Simulation summary

Formula  Symmetry  System  Theory  Result
β-Ga1.75Al0.25O3/β-In0.25Al0.75GaO3 heterostructure, (−201) orientation, at the in-plane lattice constant of β-Ga1.75Al0.25O3  -  -  a dielectric-dependent hybrid+SOC  band offset CBM(β-In0.25Al0.75GaO3) − CBM(β-Ga1.75Al0.25O3) 0.337 eV; calculated band gap Eg of β-Ga1.75Al0.25O3 5.306 eV; calculated band gap Eg of β-In0.25Al0.75GaO3 5.570 eV
La2CCl2  P-3m1  -  SevenNet-l3i5+D3(BJ) (machine-learned potential)  lowest zone-centre optic mode frequency (negative when imaginary) 71.51 cm⁻¹
K2SiP2  Ibam  for T = 600 K  r2SCAN+rVV10  phonon frequency below which 50% of the heat is carried for a grain size of 100 nm 66 cm⁻¹; phonon frequency below which 90% of the heat is carried for a grain size of 100 nm 340 cm⁻¹
CaSbF5  P21/c  -  r2SCAN  average Bader volume of Ca 11.9 Å^3; average Bader volume of Sb 17.9 Å^3; average Bader volume of F 14.4 Å^3